DFT results

Calculations on Cs₂NiAs₂ (Cmcm, No. 63) with HSE06 hybrid DFT yield a calculated band gap E_g of 1.6 eV.
With GGA-PBEsol, we obtain for B1 InSe a resistivity ρ at 300 K of 38 μΩ·cm.
With r2SCAN meta-GGA, we obtain for Ag2ZnSiS4 (Pc) a density of 4.36 g/cm3, a decomposition energy (negative if stable) of -15 meV/atom and a cohesive energy of 3.58 eV atom⁻¹. In the lab, it shows a density of 4.366 g/cm³ (monoclinic, calculated from X-ray cell).
With GGA-PBEsol, we obtain for fcc Ca (Fm3̄m, No. 225) an a-axis lattice constant of 5.455 angstrom, a density of 1.639 g/cm3, an average nearest-neighbor distance ⟨d_NN⟩ of 3.858 angstrom, a minimum first-shell distance around Ca of 3.858 angstrom and a longest Ca–neighbour distance in the first coordination sphere of 3.858 angstrom. Experiment gives it a = 5.57 Å (α, fcc, electrolytic) and a density of 1550 kg/m³ (α fcc, 298 K).
With B3LYP, we obtain for BeZn2S3 (P3m1) a calculated minimum direct energy gap of 4.511 eV.
Calculations on SrCd₂Sb₂ (P3̄m1, No. 164) with GGA-PBEsol yield a heat of formation of -0.5 eV atom⁻¹.
Calculations on Hf2S (P63/mmc) with r2SCAN+rVV10 yield a solar absorptance of a flat surface of 53 %, a localized surface plasmon resonance quality factor −ε_1/ε_2 at 633 nm of 0.00, a spectral reflectance at 633 nm of 51 %, a daylight transmittance at a film thickness of 10 nm of 25 % and a polarization contrast in reflectance at 633 nm of 14 points.
With GGA-PBE, we obtain for CsCl-type CoSi an electronic DOS in a window of about ±0.4 eV centered on the Fermi energy of 0.651 states/eV per atom, a spin polarization near the Fermi level of -37.63 % and a maximum spin magnetic moment on a single atom of 0.557 μB.
With r2SCAN meta-GGA, we obtain for K₂GaPb₆ (P3̄m1, No. 164) a heat of formation of -0.2 eV atom⁻¹.
Calculations on RbLiZn₃S₄ (I4̄m2, No. 119) with HSEsol yield a heat of formation of -0.8 eV atom⁻¹.
Calculations on Zr₃Te₄F₄ (P3m1, No. 156) with r2SCAN+D4 yield a calculated band gap E_g of 0.6 eV.
With GGA-PBEsol, we obtain for TiWAlC (P6₃mc, No. 186) an electronic DOS in a window of about ±0.2 eV centered on the Fermi energy of 0.417 states/eV per atom, a modulus of rigidity (Hill average) of 134.3 GPa, an E_VRH of 325.2 GPa, a stiffness matrix element C11 of 357.5 GPa, a stiffness matrix element C12 of 90.24 GPa and a stiffness matrix element C13 of 115.1 GPa.
With r2SCAN meta-GGA, we obtain for RbZnSb (P6₃/mmc, No. 194) a decomposition energy (negative if stable) of -101 meV/atom.
Calculations on a free-standing 2D crystal of γ-GaSe (R3m, No. 160) (3 ML) with r2SCAN+D3(BJ) yield an energy of cleavage of 0.3 J m⁻².
With r2SCAN+rVV10, from the optical spectrum, we obtain for LuTe2 (Immm) an intraband plasma frequency of 3.91 eV.
With r2SCAN meta-GGA, we obtain for RbHfTaO₅ (C2/m, No. 12) a calculated E_g^dir of 4.78 eV.
Calculations on NiCu₂ (Fm3̄m, No. 225) with GGA-PBE (remark: doubtful: it includes the strain energy of another functional's geometry) yield a heat of formation of 0.5 eV atom⁻¹.
Calculations on 1H-CaAlSi (P6̄m2, No. 187) with r2SCAN meta-GGA yield a heat of formation of -0.5 eV atom⁻¹.
With r2SCAN+U, we obtain for Cs₃VO₄ (Fmm2, No. 42) (without spin polarization) a heat of formation of -2.2 eV atom⁻¹.
With PBE force theorem, we obtain for CaYMnGe₂ (Cmcm, No. 63) (transition: Néel) a Curie-Weiss temperature Θ_CW from force-theorem exchange parameters of -843 K.
With HSE06 hybrid DFT, we obtain for CaMg₃Mn₂N₄ (P3m1, No. 156) a calculated band gap E_g of 1.8 eV.
Calculations on Ni3ZnN (Pm-3m) with r2SCAN meta-GGA yield a density of 8.21 g/cm3, a decomposition energy (negative if stable) of -8 meV/atom, a cohesive energy of 4.22 eV atom⁻¹ and a Fermi-level density of states of 0.48 per eV per atom.
With r2SCAN meta-GGA, we obtain for CeRu₆B₃ (P6̄, No. 174) a density of 9.90 g/cm3, a decomposition energy (negative if stable) of 317 meV/atom, a cohesive energy of 6.13 eV atom⁻¹ and a Fermi-level density of states of 0.98 per eV per atom.
With GGA-PBEsol, we obtain for Li₇Ba₂Au (Amm2, No. 38) a density of 3.29 g/cm3 and a Fermi-level density of states of 0.62 per eV per atom.